DFT results

[DFT (r2SCAN)] Y2ScSbO7 (#74), at a temperature of 300 K: median MFP of heat-carrying phonons = 17 nm, median vg of heat-carrying phonons = 3.8 km s⁻¹, median phonon lifetime (heat-carrying modes) = 4.3 ps
[r2SCAN+rVV10 shifted to the HSE06 gap] ordered Sb2Te1.5Se1.5 (#8): calculated onset–gap separation (E_onset − E_gap) = 0.28 eV, absorption threshold for vertical transitions at α = 10 μm⁻¹ = 1.07 eV, α at 589 nm (direct transitions only) = 76 per μm, theoretical maximum power conversion efficiency of a 0.5 μm thick solar cell from direct absorption = 5.2 %
[DFT (r2SCAN)] Sc8Te (#139): interband ε2 at 3 eV = 9.9, interband ε2 at 5 eV = 5.4
[DFT (r2SCAN)] Li2MgIn8 (#123): V/N = 24 Å^3/atom